Calculated properties

Task: estimate the PET-OMat-S (machine-learned potential) result for Pt4Ni3Fe2 (Fmm2).
Answer: unit cell volume (Z = 4) 480.2 Å³ and volume per atom 13.34 Å³

Q: What does r2SCAN+rVV10 give for Th5CdTe4 (P4/mmm)?
A: The unit cell volume is 284.1 Å³ and the number of formula units Z is 1.

Task: estimate the HSE06 result for ZnHgMg2S4 (P3m1).
Answer: unit cell volume 182.1 Å³ and number of formula units Z 1

Q: What does r2SCAN give for ZnNiZrMg (F-43m)?
A: The unit cell volume (Z = 4) is 256.6 Å³.

Q: What does HSE06+D3 give for BiScO4 (P4/nbm)?
A: The unit cell volume is 135.8 Å³ and the number of formula units Z is 2.

Task: estimate the PBE result for SiSeH2 (P4/mmm).
Answer: unit cell volume 55.46 Å³ and number of formula units Z 1

Q: What does HSE06 give for Sn5S4Te (C2/m)?
A: The unit cell volume is 522.5 Å³ and the number of formula units Z is 2.

Task: estimate the PBEsol result for InCsS2 (I4/mcm).
Answer: unit cell volume (16 atoms) 465.6 Å³